DFT results

SevenNet-l3i5 (machine-learned potential) gives ordered PbS0.5Te0.5 (space group P4/mmm) a Hill-averaged shear modulus G_H of 19.77 GPa, a modulus of elasticity (Hill average) of 50.94 GPa, a second-order elastic constant C11 of 67.57 GPa, a second-order elastic constant C12 of 42.19 GPa, a second-order elastic constant C13 of 11.18 GPa and a second-order elastic constant C33 of 97.14 GPa.

PET-OMat-S (machine-learned potential) gives Co5NiAl2 (space group I4/mmm) a Hill-averaged shear modulus G_H of 44.33 GPa, a modulus of elasticity (Hill average) of 122.4 GPa, a highest Γ-point phonon frequency of the simulation cell of 359.3 1/cm, a ν_H of 0.380, an isotropic aggregate V_P of 5.559 km s⁻¹ and a v_t (polycrystal) of 2.443 km s⁻¹.

GGA-PBEsol gives Li2MgHgN2 (space group R3m) a Hill-averaged shear modulus G_H of 47.43 GPa, a modulus of elasticity (Hill average) of 121.8 GPa, a second-order elastic constant C11 of 152.6 GPa, a second-order elastic constant C12 of 39.44 GPa, a second-order elastic constant C13 of 83.85 GPa and a second-order elastic constant C33 of 129.5 GPa.

GGA-PBEsol gives Cu2ZnIn2Se5 (space group Cm) a Hill-averaged shear modulus G_H of 23.57 GPa, a modulus of elasticity (Hill average) of 62.88 GPa, a ν_H of 0.334, an isotropic aggregate V_P of 4.066 km s⁻¹, a v_t (polycrystal) of 2.031 km s⁻¹ and an elastic Debye temperature θ_D of 236.0 K.